Simulation summary

- CoYGe in #62: r2SCAN entropy of lattice vibrations at 50 K 7.2 J/(mol K), entropy of lattice vibrations at 100 K 30.6 J/(mol K), entropy of lattice vibrations at 200 K 71.4 J/(mol K), entropy of lattice vibrations at 298 K 99.0 J/(mol K), entropy of lattice vibrations at 600 K 149.7 J/(mol K), entropy of lattice vibrations at 1000 K 187.8 J/(mol K)
- Sn3V2S6Se4 in #156: PBEsol+DMFT Sommerfeld coefficient 98.59 mJ/(mol K²)